Calculated properties

Q: What does r2SCAN with HSE06 band edges give for a Mg substitutional on Ga (Mg_Ga) in tetragonal Ga2 S1 Si1 (I4̄2d)?
A: The ε(+/0) − Ev is 0.18 eV, the Ec − ε(+/0) is 1.94 eV, the ε(0/-) − Ev is 0.76 eV and the Ec − ε(0/-) is 1.35 eV.